Hg2MoO4 [P2/c] by r2SCAN+rVV10 → cell volume V (14 atoms) 226.2 Å³, volume per atom 16.16 Å³
TaVN2 [P3m1] by r²SCAN → cell volume V (12 atoms) 136.6 Å³
Nb2S5 [Pbam] by r²SCAN → cell volume V (Z = 2) 377.6 Å³
Ruddlesden–Popper Sr3V2O7 [I4/mmm] by r²SCAN → cell volume V (Z = 2) 297.4 Å³
Cs2ZnGeSe4 [P4/nbm] by r²SCAN → cell volume V 506.2 Å³, number of atoms in the cell 16
Mg3S2Se [Cc] by TM → cell volume V 563.5 Å³, number of formula units Z 4, volume per atom 23.48 Å³
Ba2Sr3Zn7 [P-62m] by r²SCAN → cell volume V (12 atoms) 365.9 Å³
CdZnSeTe [P3m1] by Stillinger-Weber (force field) → cell volume V 111.3 Å³, number of formula units Z 1
Zr2TiCo2Si3 [Cmc2_1] by r²SCAN → cell volume V 472.9 Å³, number of formula units Z 4
VHf2SeS5 [Cm] by r2SCAN+rVV10 → cell volume V 386.6 Å³, number of atoms in the cell 18, volume per atom 21.48 Å³
SrSnS2 [P4/mmm] by optB88-vdW → cell volume V (4 atoms) 104.8 Å³
Ca2CuGa3Ge4 [P-4m2] by r²SCAN → cell volume V 199.0 Å³, number of formula units Z 1
In2AlGaP2As2 [Pm] by LDA → cell volume V 187.3 Å³, number of formula units Z 1
UAs2 [Pnma] by r²SCAN → cell volume V 266.0 Å³, number of formula units Z 4
Ge7Si [P3m1] by GGA-PBEsol → cell volume V 180.3 Å³, number of formula units Z 1
ordered Al2Te1.5Se1.5 [Cm] by vdW-DF-C09 → cell volume V (20 atoms) 591.8 Å³